Computed values

ZrPtCuZn (F-43m) | DFT-r2SCAN | electrons per atom (filled shells, Zn 3d): 10 | band centre from the Fermi level (filled shells, Zn 3d): -7.24 eV
Cs2Yb2SbP (No. 99) | r2SCAN+rVV10 | electrons per atom (filled shells, Cs 5p): 5.9 | band centre from the Fermi level (filled shells, Cs 5p): -11.07 eV | electrons per atom (filled shells, Yb 5d): 1.6 | electrons per atom (filled shells, Yb 4f): 13.9 | electrons per atom (filled shells, Sb 5s): 1.5
AgBiMgCl6 (P-31c) | r2SCAN+rVV10 | electrons per atom (filled shells, Ag 4d): 9.9 | band centre from the valence band top (filled shells, Ag 4d): -1.40 eV | electrons per atom (filled shells, Bi 6s): 2.0 | band centre from the valence band top (filled shells, Bi 6s): -9.32 eV | electrons per atom (filled shells, Bi 6p): 1.8 | electrons per atom (filled shells, Cl 3p): 5.6
difluorophenol (C6H4F2O) (No. 19) | r2SCAN+rVV10 | electrons per atom (filled shells, C 2p): 2.6 | band centre from the valence band top (filled shells, C 2p): -4.88 eV | electrons per atom (filled shells, H 1s): 0.6 | band centre from the valence band top (filled shells, H 1s): -6.03 eV | electrons per atom (filled shells, O 2p): 4.7 | band centre from the valence band top (filled shells, O 2p): -5.37 eV